Crystal & Functional & Remark & Result \\
\hline
amorphous C89Si11 at 3.146 g/cm³ & r2SCAN+rVV10 & a learned potential made the glass; this method failed its lab check; its conductivities tend to be low & Allen-Feldman thermal conductivity at 600 K 2.46 W/m·K \\
Si$_{0.818}$N$_{0.182}$:H glass (34 at.% H, density 2.168 g/cm³) & r2SCAN+rVV10 & a learned potential made the glass; this method failed its lab check; its conductivities tend to be low & Allen-Feldman thermal conductivity at 600 K 0.660 W/m·K \\
SiCaON glass (29 at.% Si, 11.3 at.% Ca, 40.6 at.% O and 19.1 at.% N) & r2SCAN+rVV10 & a learned potential made the glass; this method failed its lab check; its conductivities tend to be low & Allen-Feldman thermal conductivity at 100 K 0.441 W/m·K; Allen-Feldman thermal conductivity at 150 K 0.629 W/m·K; Allen-Feldman thermal conductivity at 200 K 0.759 W/m·K; Allen-Feldman thermal conductivity at 250 K 0.852 W/m·K; Allen-Feldman thermal conductivity at 400 K 1.01 W/m·K; Allen-Feldman thermal conductivity at 500 K 1.07 W/m·K \\
hafnium silicon aluminum oxide glass (Si/(Hf+Si+Al) = 0.35, Al/(Hf+Si+Al) = 0.21) & r2SCAN+rVV10 & a learned potential made the glass; this method failed its lab check; its conductivities tend to be low & Allen-Feldman thermal conductivity at 600 K 0.846 W/m·K \\
SiN$_{0.538}$ glass (density 2.403 g/cm³) & r2SCAN+rVV10 & a learned potential made the glass; this method failed its lab check; its conductivities tend to be low & Allen-Feldman thermal conductivity at 600 K 0.966 W/m·K \\
amorphous Si70Ca24Ba6 oxynitride with 68% N & r2SCAN+rVV10 & a learned potential made the glass; this method failed its lab check; its conductivities tend to be low & Allen-Feldman thermal conductivity at 100 K 0.417 W/m·K; Allen-Feldman thermal conductivity at 150 K 0.619 W/m·K; Allen-Feldman thermal conductivity at 200 K 0.764 W/m·K; Allen-Feldman thermal conductivity at 250 K 0.870 W/m·K; Allen-Feldman thermal conductivity at 400 K 1.05 W/m·K; Allen-Feldman thermal conductivity at 500 K 1.12 W/m·K \\
amorphous Si50K25P25 oxide & r2SCAN+rVV10 & a learned potential made the glass; this method failed its lab check; its conductivities tend to be low & Allen-Feldman thermal conductivity at 600 K 0.644 W/m·K \\
aluminum silicon yttrium oxide glass (Si/(Al+Si+Y) = 0.36, Y/(Al+Si+Y) = 0.07) & r2SCAN+rVV10 & a learned potential made the glass; this method failed its lab check; its conductivities tend to be low & Allen-Feldman thermal conductivity at 100 K 0.466 W/m·K; Allen-Feldman thermal conductivity at 150 K 0.689 W/m·K; Allen-Feldman thermal conductivity at 200 K 0.852 W/m·K; Allen-Feldman thermal conductivity at 250 K 0.970 W/m·K; Allen-Feldman thermal conductivity at 400 K 1.17 W/m·K; Allen-Feldman thermal conductivity at 500 K 1.24 W/m·K \\